Computed values

Crystal & Space group & Case & Theory & Remark & Result & experiment \\
\hline
SnAlCu2La & P4/nmm, No. 129 & - & DFT (r2SCAN) & - & reflectance (450 nm) 47 %; reflectance (550 nm) 46 %; reflectance (633 nm) 48 %; reflectance (650 nm) 49 % & - \\
iseite (Mo3Mn2O8) & - & - & hybrid DFT (HSE06) & - & calculated band gap 2.62 eV & - \\
InPt2Mg & I4/mmm, No. 139 & (100) surface, 8.3 Å thin film & DFT (r2SCAN) & - & surface energy 1.26 J/m² & - \\
HfSc5N4 & C2/m, No. 12 & - & DFT (PBEsol) & - & formation energy -1.68 eV per atom & - \\
Sn3Pt4MnLa2 & P-4m2, No. 115 & - & DFT (r2SCAN) & - & volume 22.2 Å³ per atom & - \\
amorphous SiO2/largely crystalline HfO2 with a mixed oxide layer of 75% W and 25% Ge & - & - & DFT (r2SCAN) & a learned potential made the glass & threshold shift -0.291 V; added thickness 4.019 Å; energy per cation from its crystalline oxide 0.219 eV & - \\
HgGeBiSb & I2_12_12_1, No. 24 & (1,1) superlattice & TPSS & - & calculated band gap 0.00 eV & - \\
HfAg & P4/nmm & - & DFT (r2SCAN) & - & volume 19.2 Å³ per atom & - \\
P63/mcm Zr5Al3C(10-10) on Pa-3 FeS2(100) & - & - & r2SCAN+rVV10 & this method failed a lab check: work of separation & work of separation 2.52 J/m² & - \\
cristobalite-type aluminum orthophosphate & I-4, No. 82 & -3% isotropic strain within the (001) plane & hybrid DFT (HSE06) & - & calculated band gap 7.69 eV & unstrained AlPO4 (phase not stated): optical gap = 8.1 eV \\
CuNi4Y2Ge3 & P-4m2, No. 115 & - & DFT (r2SCAN) & - & wavelength (dip in reflectance) 400 nm; reflectance (dip in reflectance) 36 % & - \\
Pd4Sr3Ge4 & Immm, No. 71 & - & DFT (r2SCAN) & - & interband ε2 (0.5 eV) 48; interband ε2 (0.75 eV) 37; interband ε2 (1 eV) 29; interband ε2 (1.25 eV) 24; interband ε2 (1.5 eV) 19; interband ε2 (2 eV) 8.1 & - \\
Pd2ZrLaGe2 & P-3m1, No. 164 & - & MACE-MPA-0 (machine-learned potential) & - & elastic constant C44 43.62 GPa; Poisson's ratio (Hill average) 0.305; longitudinal speed of sound in a polycrystal 4.426 km/s; transverse speed of sound in a polycrystal 2.345 km/s; elastic Debye temperature 285.3 K & - \\
AlLuIn2Se4S2 & P1, No. 1 & - & DFT (PBEsol) & - & volume 23.1 Å³ per atom & - \\
Bi2Te3 & Fmm2 & holes & HSE06 + SOC & - & Seebeck coefficient at 300 K (doping 1e+18 per cm³) 172 μV/K; Seebeck coefficient at 300 K (doping 1e+19 per cm³) 338 μV/K; Seebeck coefficient at 300 K (doping 1e+20 per cm³) 168 μV/K; Seebeck coefficient at 300 K (doping 1e+21 per cm³) 39 μV/K & - \\
VNpKBr6 & P-31c, No. 163 & - & r2SCAN+U+rVV10 & - & volume 34.0 Å³ per atom & - \\
MgSb4Te7 & P-3m1, No. 164 & - & r2SCAN + SOC & The undoped crystal's own electrons and holes change the coefficient by 10 μV/K or more up to 10¹⁸ per cm³ at 300 K, up to 10¹⁹ at 600 K and up to 10²⁰ at 900 K, and the second set's often at heavier doping and lower temperature too. Those values, of which some even have their sign reversed, hang on the gap, and on giving electrons and holes the same relaxation time. r2SCAN can close a real gap. HSE06 gives these bands a gap of 0.12 eV & undoped carriers of each sign (300 K) 6.1e+17 per cm³; undoped carriers of each sign (600 K) 4.3e+18 per cm³; undoped carriers of each sign (900 K) 1.4e+19 per cm³ & - \\
RhAg2Cl6 & R-3, No. 148 & - & r2SCAN+rVV10 & - & volume 22.1 Å³ per atom & - \\
AlCdCl4 & P-1, No. 2 & - & r2SCAN+rVV10 & - & volume 26.7 Å³ per atom & - \\
ScHf3N4 & Pm-3m & interstitial B & DFT (r2SCAN) & with one N atom pushed out of its site & volume that one added B atom takes up 15.1 Å³ & - \\
a-Si-Al-Zr-O-N (cation ratio Si:Al:Zr = 43:34:23, N/(N+O) = 0.11) & - & - & r2SCAN with HSE06's shift & a learned potential made the glass & calculated Tauc gap 5.103 eV; refractive index at 633 nm 1.768 & - \\
BaTlSCl & R3m, No. 160 & - & r2SCAN+rVV10 & - & electron mass (in the ab plane) 0.43 m_e; electron mass (along c) 0.45 m_e & - \\
silicon monotelluride & Cmc2_1, No. 36 & - & r2SCAN+rVV10 and r2SCAN & - & strongest infrared line 306 cm-1; strongest infrared line's intensity 186 km/mol; total infrared intensity 252 km/mol; highest polar longitudinal frequency 510 cm-1 & - \\
RhPTe & P2_13, No. 198 & temperature: 600, bands: hse06, doping: 21 & Boltzmann transport at a constant relaxation time (r2SCAN's bands fitted to HSE06's, with spin-orbit coupling) & - & Seebeck coefficient with 10²¹ electrons per cm³ at 600 K from the bands alone -174 μV/K; conductivity mass with 10²¹ electrons per cm³ at 600 K 1.42 mₑ; complexity factor with 10²¹ electrons per cm³ at 600 K 4.4; peak power factor with electrons at 600 K for 10 fs 60.0 μW/(cm K²); peak power factor with electrons at 600 K for 10 fs along the best axis 60.0 μW/(cm K²); ratio of the best axis's peak power factor with electrons at 600 K to the worst axis's at that doping 1.0 & - \\